DFT results

calcium beryllium oxide CaBe₃O₄ in #190 by PBE => unit cell volume 160.1 Å³, number of formula units Z 2
Ta-Os-Zn-Al compound TaOsZnAl in #216 by HSE06 => unit cell volume (Z = 4) 238.1 Å³
yttrium rhenium silicide YRe₂Si₂ in #139 by r2SCAN => unit cell volume (Z = 2) 170.3 Å³, volume per atom 17.03 Å³
manganese platinum selenide MnPt₁₅Se₁₆ in #42 by r2SCAN => unit cell volume 2780 Å³, number of atoms in the cell 128, volume per atom 21.72 Å³
Ni-Fe compound NiFe in #187 by PBEsol => unit cell volume 21.47 Å³, number of atoms in the cell 2
Na₄Tl₂CSe in #166 by PBE => unit cell volume (hexagonal axes, Z = 3) 615.7 Å³, volume per atom 25.65 Å³
L10 MnAl by r2SCAN => unit cell volume (Z = 1) 27.78 Å³
manganese iridium bromide MnIrBr₆ in #148 by r2SCAN => unit cell volume (hexagonal axes) 616.6 Å³, number of atoms in the cell 24, volume per atom 25.69 Å³